Crystal; Functional; Remark; Result
ZrB2 (11-20)/Cs2PtC2 (10-10) interface; r²SCAN+rVV10; this method failed a lab check: work of separation; work of separation 0.91 J/m²
Mo5Si3 (110)/Al (111) interface; r²SCAN+rVV10; -; "work of separation 3.53 J/m²; shortest distance across 2.60 Å; contact potential 0.380 eV"